Calculated properties

HSE gives Lu_Y in amorphous O-Y (40 at.% Y, balance O) (remark: this method failed its lab check; a learned potential made the glass; the carrier often lies away from the defect) a standard deviation of the thermodynamic transition level ε(+1/0) with respect to the VBM, over sites of 0.35 eV and a standard deviation of the thermodynamic transition level ε(0/-1) with respect to the VBM, over sites of 0.11 eV. HSE gives W_Hf in amorphous O-La-Hf (18.2 at.% La and 18.2 at.% Hf, balance O) (remark: this method failed its lab check; a learned potential made the glass) a standard deviation of the thermodynamic transition level ε(+2/+1) with respect to the VBM, over sites of 0.17 eV, a standard deviation of the thermodynamic transition level ε(+1/0) with respect to the VBM, over sites of 0.16 eV and a standard deviation of the thermodynamic transition level ε(0/-1) with respect to the VBM, over sites of 0.19 eV. HSE predicts that Ru_i in amorphous O-Hf (33.3 at.% Hf, balance O) (remark: this method failed its lab check; a learned potential made the glass) has a standard deviation of the thermodynamic transition level ε(+4/+3) with respect to the VBM, over sites of 0.30 eV, a standard deviation of the thermodynamic transition level ε(+3/+2) with respect to the VBM, over sites of 0.21 eV, a standard deviation of the thermodynamic transition level ε(+2/+1) with respect to the VBM, over sites of 0.24 eV, a standard deviation of the thermodynamic transition level ε(+1/0) with respect to the VBM, over sites of 0.17 eV and a standard deviation of the thermodynamic transition level ε(+2/0) with respect to the VBM, over sites of 0.13 eV. HSE predicts that As on Ga's site in amorphous Ga2O3 (remark: this method failed its lab check; a learned potential made the glass) has a standard deviation of the thermodynamic transition level ε(+2/+1) with respect to the VBM, over sites of 0.25 eV, a standard deviation of the thermodynamic transition level ε(+1/0) with respect to the VBM, over sites of 0.20 eV and a standard deviation of the thermodynamic transition level ε(+2/0) with respect to the VBM, over sites of 0.14 eV. HSE gives Re on Si's site in amorphous SiO2 (remark: this method failed its lab check; a learned potential made the glass; HSE06 spreads holes too much in silica) a standard deviation of the thermodynamic transition level ε(+2/+1) with respect to the VBM, over sites of 0.11 eV, a standard deviation of the thermodynamic transition level ε(+1/0) with respect to the VBM, over sites of 0.19 eV and a standard deviation of the thermodynamic transition level ε(0/-1) with respect to the VBM, over sites of 0.27 eV. HSE gives N_i in amorphous O-Te (33.3 at.% Te, balance O) (remark: this method failed its lab check; a learned potential made the glass) a standard deviation of the thermodynamic transition level ε(+1/0) with respect to the VBM, over sites of 0.26 eV, a standard deviation of the thermodynamic transition level ε(0/-1) with respect to the VBM, over sites of 0.38 eV, a standard deviation of the thermodynamic transition level ε(-2/-3) with respect to the VBM, over sites of 0.21 eV, a standard deviation of the thermodynamic transition level ε(+1/-1) with respect to the VBM, over sites of 0.20 eV, a standard deviation of the thermodynamic transition level ε(-1/-3) with respect to the VBM, over sites of 0.22 eV and a standard deviation of the thermodynamic transition level ε(0/-3) with respect to the VBM, over sites of 0.16 eV.